Calculated properties

AgAlGeS4 (I-4, #82) | DFT-PBEsol (remark: doubtful: it relaxed to a cell whose proportions differ from the given one's by over 8%) | unit cell volume (14 atoms) 306.2 Å³